DFT results

Calculations on TaNi₆Zn (P-6m2, #187) with r²SCAN yield a volume of the unit cell of 92.11 Å³ and a number of formula units Z of 1.
With r²SCAN, we obtain for Co (Fm-3m, #225) a volume of the unit cell of 43.70 Å³ and a number of atoms in the cell of 4.
With vdW-DF3-opt2, we obtain for CaAgGeSi₂ (I4mm, #107) a volume of the unit cell (10 atoms) of 196.3 Å³.
With r2SCAN+U, we obtain for Tl₃CoF₆ (R-3m, #166) a volume of the unit cell (hexagonal axes) of 565.8 Å³ and a number of formula units Z of 3.